the MgZrSb₂(101̄4) surface [R3̄m, No. 166] was studied in r²SCAN+rVV10, where its surface energy per unit area equals 0.62 J/m2.
Within DFT (PBEsol), CoGe₂ [Cmce, No. 64] ((001) in-plane biaxial strain of +1.5%) is found to have a lowest optical phonon frequency at Γ (imaginary shown as negative) of 109.2 1/cm.
Within r²SCAN+rVV10 with HSE06 band edges, In-site Sn (SnIn) in BaIn₂Se₄ [Fddd, No. 70] (32h site at (0.12, 0.26, 0.75)) is found to have an emission FWHM at 300 K for hole capture in charge state 0 of 0.41 eV.
ordered Ba₀.₂₅Sr₀.₇₅AuSi [C2/m, No. 12] was studied in DFT (r2SCAN), where its ⟨d⟩ from the Si site to its 3 NNs equals 2.474 Å.
Within DFT (r2SCAN), Cu₆InAl₆ [Immm, No. 71] is found to have a d_NN(Cu–Cu) of 2.50 Å, a Cu–Al nearest-neighbor distance of 2.51 Å, a d_NN(Al–Al) of 2.60 Å and an In–Al nearest-neighbor distance of 2.94 Å.
Ba(H2S)(SH)2 [Pmc21] was studied in r²SCAN+rVV10, where its a-axis electron effective mass equals 0.51 m₀, its electron effective mass along [001] equals 0.97 m₀ and its electron mass parallel to the b-axis equals 2.1 m₀.
Sc2RhAu [P4/mmm] was studied in DFT (r2SCAN), where its density of states at the Fermi energy equals 0.58 per eV per atom.
Co₂MnTi₃(PO₄)₆ [P1, No. 1] was studied in r²SCAN+U, where its maximum sphere-projected spin moment equals 4.13 Bohr magnetons.
K₃AuH₄ [Pmmn, No. 59] was studied in DFT (r2SCAN), where its VB1–VB2 splitting equals 0.00 eV.
Within r²SCAN + SOC, electrons in 2H-CuScO2 [P63/mmc] is found to have an absolute Seebeck coefficient S(T = 600 K) at doping level N = 1e+18 cm⁻³ of -718 μV/K, an absolute Seebeck coefficient S(T = 600 K) at doping level N = 1e+19 cm⁻³ of -521 μV/K, an absolute Seebeck coefficient S(T = 600 K) at doping level N = 1e+20 cm⁻³ of -327 μV/K and an absolute Seebeck coefficient S(T = 600 K) at doping level N = 1e+21 cm⁻³ of -159 μV/K.
CeBC [P212121] was studied in DFT (r2SCAN), where its net spin moment equals 0.00 μB per atom.
A H interstitial (Hᵢ) in K₂Te₃ [Pnma, No. 62] (Δμ at the growth limit of lowest defect ΔH_f) was studied in r²SCAN+rVV10 with HSE06 band edges, where its formation energy E_f of the defect with charge +1 for a Fermi level at the top of the valence band equals 1.07 eV and its formation energy E_f of the defect with charge -1 for a Fermi level at the top of the valence band equals 2.43 eV.